First-principles data

orthorhombic AgInSnSe₃ (Cmcm) was studied in r²SCAN+rVV10, where its energy above the hull (EAH) equals 44 meV/atom, its cohesive energy (E_coh) equals 3.35 eV/atom, its mass density equals 6.47 g/cm³ and its energy of formation including the spin-orbit interaction equals -0.443 eV/atom.
Within r²SCAN, tetragonal Sc(SO₄)Cl (P4/nmm) is found to have an energy above the hull (EAH) of 13 meV/atom, a cohesive energy (E_coh) of 5.08 eV/atom and a mass density of 2.74 g/cm³.
Within r²SCAN+rVV10, orthorhombic CsRbAu₂O₂ (Amm2) is found to have an energy above the hull (EAH) of 72 meV/atom, a cohesive energy (E_coh) of 3.36 eV/atom, a mass density of 6.36 g/cm³ and an energy of formation including the spin-orbit interaction of -0.864 eV/atom.
Within r²SCAN+rVV10, tetragonal Cs₂KTaTe₄ (I4̄2m) is found to have an energy above the hull (EAH) of 46 meV/atom, a cohesive energy (E_coh) of 3.57 eV/atom, a mass density of 4.74 g/cm³ and an energy of formation including the spin-orbit interaction of -0.962 eV/atom.